crystal	space group	case	method	ion-clamped dielectric constant passed to AMSET
Ag2ZnSiSe3S	Cm, no. 8	-	perturbation theory (r²SCAN)	6.8
Ga2TeS2	I41md, no. 109	-	perturbation theory (r²SCAN)	6.0
Mg5SeS4	I4/m, no. 87	temperature: 600, bands: hse06, carriers: electrons, doping: 19	perturbation theory (r²SCAN)	5.1
Pb2TeSe	R-3m, no. 166	-	perturbation theory (r²SCAN)	20.3
Se2S	P21/c	temperature: 900, bands: hse06, carriers: electrons, doping: 19	perturbation theory (r²SCAN)	5.9